Simulation summary

crystal, symmetry, method, Drude plasma energy ħΩ_p [eV], √⟨v_F²⟩ [×10⁵ m/s], ρλ [×10⁻¹⁶ Ω m²], lowest Drude plasma frequency [eV], maximum plasma frequency [eV], ρ × λ (best axis) [×10⁻¹⁶ Ω m²]
La₃MgN, "Pmmm, No. 47", r²SCAN+rVV10, 3.64, 3.82, 15.1, 3.25, 4.28, 11.6